Calculated properties

Crystal & Method & Work of separation W_sep [J/m^2] & Shortest nearest-neighbour distance across the interface [Å] & Work function difference (In minus YGe) [eV] \\
\hline
body-centered tetragonal In(101)/orthorhombic YGe(111) stack & r2SCAN+rVV10 & 1.36 & 2.82 & 0.253 \\